Simulation summary

Compound & Space group & Theory & Result \\
\hline
ScIn2AlO6 & R3 & r2SCAN & unit cell volume (hexagonal axes) 339.0 Å³; number of formula units Z 3 \\
Na3ReCl7 & Cm & r2SCAN+rVV10 & unit cell volume 603.2 Å³; number of atoms in the cell 22 \\